Simulation summary

RPBE gives tiemannite (mercury(II) selenide) a conventional cell volume of 256.9 Å³ and a number of atoms in the cell of 8.
PET-OMat-S (machine-learned potential) predicts that Lu2Pd2In in P4/mbm has a conventional cell volume (Z = 2) of 211.7 Å³.
WC gives SrRuZnH₆ in R3m a conventional cell volume (hexagonal axes, Z = 3) of 283.4 Å³.
r2SCAN+rVV10 gives Zn2AuInSn2Te8 in P222 a conventional cell volume of 457.4 Å³ and a number of formula units Z of 1.
r2SCAN+rVV10 predicts that KZnN in I4/mmm has a conventional cell volume (24 atoms) of 526.1 Å³ and a volume per atom of 21.92 Å³.
r2SCAN+SOC gives Ga₅N₄Sb in R3m a conventional cell volume (hexagonal axes, 30 atoms) of 439.4 Å³.
PET-MAD-S 1.6 (machine-learned potential) gives Cu₂ZnGeSTe₃ in Aem2 a conventional cell volume of 799.1 Å³ and a number of formula units Z of 4.
r2SCAN predicts that Li₂PaZrS₄ in P2/m has a conventional cell volume of 153.0 Å³ and a number of formula units Z of 1.